First-principles data

CdHgSnTe4 (space group I-4) by DFT (PBEsol) -> volume of the conventional unit cell (14 atoms) 469.1 Å³
MgCd15Zn16Se32 (space group I-4m2) by HSEsol -> volume of the unit cell (Z = 2) 3194 Å³